First-principles data

Within r2SCAN+U, Cr2CuCaBa2F14 in C2/c is found to have a nearest-neighbour bond length d(Cu–F) of 1.87 Å, a nearest-neighbour bond length d(Cr–F) of 1.89 Å, a nearest-neighbour bond length d(Ca–F) of 2.26 Å and a nearest-neighbour bond length d(Ba–F) of 2.66 Å.
Within DFT (r2SCAN), AlAgNaF6 in P42nm is found to have a nearest-neighbour bond length d(Al–F) of 1.78 Å, a nearest-neighbour bond length d(Ag–F) of 2.12 Å and a nearest-neighbour bond length d(Na–F) of 2.16 Å.
Within DFT (r2SCAN), Gd2CuS2O14Te2 in P-1 is found to have a nearest-neighbour bond length d(S–O) of 1.46 Å, a nearest-neighbour bond length d(Te–O) of 1.89 Å, a nearest-neighbour bond length d(Cu–O) of 1.94 Å and a nearest-neighbour bond length d(Gd–O) of 2.31 Å.
Zn3(PO4)2·H2O in P21/c was studied in DFT (r2SCAN), where its nearest-neighbour bond length d(H–O) equals 0.98 Å, its nearest-neighbour bond length d(P–O) equals 1.51 Å and its nearest-neighbour bond length d(Zn–O) equals 1.88 Å.
YAgC2O6 in C2/c was studied in DFT (r2SCAN), where its nearest-neighbour bond length d(C–O) equals 1.26 Å, its nearest-neighbour bond length d(Ag–O) equals 2.23 Å and its nearest-neighbour bond length d(Y–O) equals 2.24 Å.
Within DFT (r2SCAN), SrGeN2 in I-42d is found to have a nearest-neighbour bond length d(Ge–N) of 1.88 Å and a nearest-neighbour bond length d(Sr–N) of 2.59 Å.
Pt2TbGe2 in P4/nmm was studied in DFT (r2SCAN), where its nearest-neighbour bond length d(Pt–Ge) equals 2.42 Å and its nearest-neighbour bond length d(Tb–Ge) equals 3.26 Å.
Rh13Mn3 in Amm2 was studied in DFT (r2SCAN), where its nearest-neighbour bond length d(Mn–Rh) equals 2.67 Å and its Rh–Rh nearest-neighbor distance equals 2.67 Å.
Ir5MoSc2B2 in P4/mbm was studied in DFT (r2SCAN), where its nearest-neighbour bond length d(Ir–B) equals 2.20 Å, its nearest-neighbour bond length d(Sc–B) equals 2.69 Å and its nearest-neighbour bond length d(Mo–Ir) equals 2.70 Å.
AgAuO2 in Pmmm was studied in DFT (r2SCAN), where its nearest-neighbour bond length d(Au–O) equals 2.02 Å and its nearest-neighbour bond length d(Ag–O) equals 2.32 Å.
Within r2SCAN+U, Mn3WO6 in R3 is found to have a nearest-neighbour bond length d(W–O) of 1.88 Å and a nearest-neighbour bond length d(Mn–O) of 2.07 Å.
Mo4O11 in Cc was studied in r2SCAN+U, where its nearest-neighbour bond length d(Mo–O) equals 1.75 Å.
Within DFT (r2SCAN), ordered CoGa0.5Al0.5 in Fm-3m is found to have a nearest-neighbour bond length d(Co–Al) of 2.46 Å and a nearest-neighbour bond length d(Co–Ga) of 2.46 Å.
AgLiGeF6 in P-31c was studied in DFT (r2SCAN), where its nearest-neighbour bond length d(Ge–F) equals 1.81 Å, its nearest-neighbour bond length d(Li–F) equals 2.01 Å and its nearest-neighbour bond length d(Ag–F) equals 2.46 Å.
Within DFT (r2SCAN), IrLaSiH in P4/nmm is found to have a nearest-neighbour bond length d(Ir–Si) of 2.40 Å and a nearest-neighbour bond length d(La–H) of 2.45 Å.
AuNi2Y3 in P4/mmm was studied in DFT (r2SCAN), where its nearest-neighbour bond length d(Y–Ni) equals 2.93 Å and its nearest-neighbour bond length d(Y–Au) equals 3.08 Å.
YFe5Al in Pnma was studied in DFT (r2SCAN), where its Fe–Fe nearest-neighbor distance equals 2.42 Å, its nearest-neighbour bond length d(Fe–Al) equals 2.67 Å and its nearest-neighbour bond length d(Y–Fe) equals 2.90 Å.
Within r2SCAN+U, PuMn2Sr3O9 in C2/m is found to have a nearest-neighbour bond length d(Mn–O) of 1.89 Å, a nearest-neighbour bond length d(Pu–O) of 2.04 Å and a nearest-neighbour bond length d(Sr–O) of 2.64 Å.
Within r2SCAN+rVV10, SrRbAsCl6 in P312 is found to have a nearest-neighbour bond length d(As–Cl) of 2.51 Å, a nearest-neighbour bond length d(Sr–Cl) of 2.87 Å and a nearest-neighbour bond length d(Rb–Cl) of 3.24 Å.
Within DFT (r2SCAN), Cd3Th in P63/mmc is found to have a Cd–Cd nearest-neighbor distance of 3.07 Å and a nearest-neighbour bond length d(Th–Cd) of 3.24 Å.
15R-ZnS in R3m was studied in DFT (r2SCAN), where its nearest-neighbour bond length d(Zn–S) equals 2.33 Å.
Within DFT (r2SCAN), AgPt6Sb in Fm-3m is found to have a nearest-neighbour bond length d(Pt–Ag) of 2.83 Å and a nearest-neighbour bond length d(Pt–Sb) of 2.83 Å.
tantalum tetraiodide in P-1 was studied in r2SCAN+rVV10, where its nearest-neighbour bond length d(Ta–I) equals 2.67 Å.
Within DFT (r2SCAN), AgPt2Mg3 in Cmmm is found to have a nearest-neighbour bond length d(Mg–Pt) of 2.68 Å and a nearest-neighbour bond length d(Mg–Ag) of 2.76 Å.